Calculated properties

Crystal; Symmetry; System; Functional; Remark; Result
ZnV2N4; Fd-3m; using the ZnTa2N4 cell parameters; DFT (PBEsol); -; lowest zone-center optical phonon frequency (negative if imaginary) -452.7 cm-1
LiZn6NbMo16O56; P1; -; r2SCAN meta-GGA; the magnetic order is undecided; "largest atom-resolved magnetic moment 0.86 μB; magnetisation μ0M 0.02 T; magnetic energy difference ΔE = E_other − EFM (lowest-energy other order) 0.0 meV per magnetic atom"
La3SbI3; I4132; -; r2SCAN+rVV10; -; "position of the reflectivity dip 510 nm; reflectance at the dip minimum 13 %"
Sr2NCl; R-3m; at 600 kelvin; r2SCAN meta-GGA; -; "median heat-carrier speed in the most thermally conductive direction 1.9 km/s; median lifetime of heat-carrying phonons along the direction of highest thermal conductivity 2.4 ps"
Mg2KInS4; I-42m; -; r2SCAN+D4; -; "lowest zone-center optical phonon frequency (negative if imaginary) 89.72 cm-1; one-third of the trace of the high-frequency dielectric tensor 4.192; zero-frequency electronic refractive index (directional average) 2.047; birefringence Δn (ne − no) -0.040"
ScTiZr6Cu4; I4mm; under biaxial strain of +2.4% in the (001) plane; HSEsol; -; "average DOS within approximately ±0.4 eV of the Fermi level 0.493 states/eV per atom; ΔE vs. the undeformed cell 9.951 meV/atom; mean in-plane stress σ∥ (positive = tensile) 3.582 GPa"
CsAgSiF6; P312; -; DFT (PBEsol); -; "lowest zone-center optical phonon frequency (negative if imaginary) 23.00 cm-1; one-third of the trace of the high-frequency dielectric tensor 2.044; zero-frequency electronic refractive index (directional average) 1.430; birefringence Δn (ne − no) -0.039"
LaGa2Al; Ama2; -; r2SCAN meta-GGA; -; "mean atoms-in-molecules (AIM) basin volume for La 23.6 Å^3; mean atoms-in-molecules (AIM) basin volume for Ga 22.3 Å^3; mean atoms-in-molecules (AIM) basin volume for Al 19.2 Å^3"
Pd2Pt3Ge2; C2/m; -; r2SCAN meta-GGA; -; ρλ along the worst axis 17.7 ×10⁻¹⁶ Ω m²
C16H13NO; P-1; -; r2SCAN+rVV10; -; ΔHf -0.1 eV/atom
Na4Y3PuSe8; R-3m; -; r2SCAN+rVV10; -; "zz component of the Y electric-field-gradient tensor in its principal axis system 0.93 ×10²¹ V/m²; Y quadrupolar asymmetry parameter ηQ 0.17"
Zn4CdS5; I-4m2; -; PET-OMAD-S (machine-learned potential); without LO-TO splitting; highest phonon wavenumber at q = 0 (without LO–TO splitting) 329 cm-1
CsPt2S3; R-3m; -; r2SCAN+rVV10; -; B0 39 GPa
Sr2TiVN4; P4/nmm; -; PBEsol+DMFT at 600 K; -; proportion of states on the magnetic ions at the poorer edge of the DMFT band gap, defined as 0 if the gap is absent or set by a broad band 0.00 %
C24H22Br6N4O2Pt; P-1; -; r2SCAN+rVV10; -; "zz component of the O electric-field-gradient tensor in its principal axis system -14.8 ×10²¹ V/m²; O quadrupolar asymmetry parameter ηQ 0.75; size of the O NMR quadrupolar coupling CQ 9.14 MHz; highest NQR transition frequency for O 2.52 MHz"
a-Hf0.62Ti0.2La0.1Nb0.08O1.99; -; -; r2SCAN meta-GGA; a learned potential made the glass; zero-frequency dielectric constant 19.816
SiO2; Pnnm; -; r2SCAN meta-GGA; -; minimum Si–O interatomic distance 1.61 Å
CaZn3O4; Amm2; -; DFT (PBEsol); -; V/N 14 A^3/atom
CsFePO4·6H2O; P1; -; r2SCAN+U; -; "zz component of the P electric-field-gradient tensor in its principal axis system -0.154 ×10²¹ V/m²; P quadrupolar asymmetry parameter ηQ 0.82"
Nb3Ta2Mo2; R-3m; -; HISS; -; average DOS within approximately ±0.4 eV of the Fermi level 0.719 states/eV per atom
Ti5WZn2; I4/mmm; -; r2SCAN meta-GGA; metallic, and in good metals electrons carry most of the heat; "ratio of bulk to shear moduli (K/G) 3.08; speed of longitudinal sound waves 5.09 km/s; vt 2.42 km/s; mean sound velocity vm 2.73 km/s; θD 322 K; κph,min 0.87 W/m-K"
Au2InBi; Pmmn; -; r2SCAN meta-GGA; -; "color coordinate L* 90; a* -1; colour coordinate b* 4; CIELAB chroma C* 5"
La2Te; Cmcm; -; r2SCAN+rVV10; -; "plasma frequency 3.20 eV; rms band velocity at the Fermi level 3.89 ×10⁵ m/s; bulk resistivity × electron mean free path 19.9 ×10⁻¹⁶ Ω m²; plasma frequency along the direction where it is lowest 1.80 eV; maximum plasma frequency 4.54 eV; resistivity–mean free path product along the best axis 10.7 ×10⁻¹⁶ Ω m²"
SnS; P-1; -; HSE06 + spin-orbit coupling; -; "ni at 600 K 1.6e+15 per cm³; ni at 900 K 8.3e+16 per cm³"
CdInSbTe; R3m; -; DD-r2SCANH with spin-orbit coupling; -; Eg^dir − Eg (DD-r2SCANH) 0.00 eV
Cs2LiIrBr6; P-3m1; -; HSE06 hybrid DFT; -; calculated Eg 3.0 eV
MgV2O2F8; C2/m; -; r2SCAN and r2SCAN+rVV10; -; εs 5
largely disordered La3Mo on an amorphous HfSiO4 substrate, with 2 interfacial O atoms per nm²; -; -; r2SCAN with HSE06 band edges; "a learned potential made the glass; doubtful"; hole injection barrier 5.131 eV
K3Hg2CdF9; P-3m1; -; HSE06 hybrid DFT; -; calculated Eg 3.1 eV
Ba2Cu(PO4)2; C2/m; at 600 kelvin; r2SCAN meta-GGA; -; "intragranular κ_lat along the a axis (grain size 100 nm) 1.2 W/m-K; lattice thermal conductivity along the b axis within a single 100 nm grain 1.6 W/m-K; lattice thermal conductivity along the c axis within a single 100 nm grain 1.1 W/m-K"
Ca3Pd4Zn2; C2/m; -; r2SCAN meta-GGA; -; "3d-projected local density of states at the Fermi level per eV per calcium atom 0.29; 4d-projected local density of states at the Fermi level per eV per palladium atom 0.14; 3d-projected local density of states at the Fermi level per eV per zinc atom 0.008"
CaRu4P3; P4/mmm; -; r2SCAN meta-GGA; -; "C_abs/V of a small sphere in water (400–700 nm) 18 μm²/μm³; C_abs/V of a small sphere in water (700–1350 nm) 7.4 μm²/μm³"